Calculated properties

TiSi (Cmmm) by DFT (PBEsol) → cell volume V (Z = 2) 56.66 Å³
hcp Dy (P63/mmc) by r2SCAN meta-GGA → unit cell volume (2 atoms) 64.58 Å³
AuCaSb (F4̄3m, #216) by DFT (PBEsol) → unit cell volume 301.5 Å³, number of atoms in the cell 12, volume per atom 25.12 Å³
Au₂CaTe₂ (P3̄m1, #164) by rev-vdW-DF2 → cell volume V 141.7 Å³, number of atoms in the cell 5, volume per atom 28.34 Å³
C₂CoSc (P4/nmm, #129) by MACE-MPA-0 (machine-learned potential) → unit-cell volume (Z = 2) 81.53 Å³
CoFe₂Pt (R3m, #160) by PET-OMat-S (machine-learned potential) → volume of the unit cell (hexagonal axes, 12 atoms) 154.0 Å³, volume per atom 12.84 Å³
AuPdSb₂Sn₆ (C2, #5) by DFT (PBEsol) → unit cell volume (Z = 2) 485.6 Å³
Fr₂N₂O₅ (Ima2, #46) by r2SCAN meta-GGA → unit cell volume (36 atoms) 732.6 Å³
chalcopyrite CuInSe2 (I-42d) by DFT (PBEsol) → unit cell volume (Z = 4) 385.8 Å³
tellurium-I by MACE-MPA-0 (machine-learned potential) (remark: doubtful: it relaxed to a cell whose proportions differ from the given one's by over 8%) → unit cell volume (3 atoms) 97.86 Å³, volume per atom 32.62 Å³
NiPd₂Zn₄ (I4/mmm, #139) by r2SCAN meta-GGA → cell volume 199.6 Å³, number of atoms in the cell 14, volume per atom 14.26 Å³
C₂PbSiTi₄ (P6̄m2, #187) by DFT (PBEsol) → conventional cell volume 111.0 Å³, number of atoms in the cell 8
CuIr₉ (R3̄m, #166) by DFT (PBE) → unit cell volume (hexagonal axes) 429.0 Å³, number of atoms in the cell 30, volume per atom 14.30 Å³
AgAuCa₂ (Amm2, #38) by r2SCAN meta-GGA → unit cell volume 207.0 Å³, number of atoms in the cell 8
GeO₆SnZn₂ (R3, #146) by DFT (PBE) → volume of the unit cell (hexagonal axes) 323.3 Å³, number of formula units Z 3
GaMnNi₂ (P4/mmm, #123) by DFT (PBEsol) → unit cell volume (Z = 1) 46.85 Å³, volume per atom 11.71 Å³